HSE06 hybrid DFT run on La2GeH2 (P-3m1, #164) finished: cell volume per atom = 22.3 Å3/atom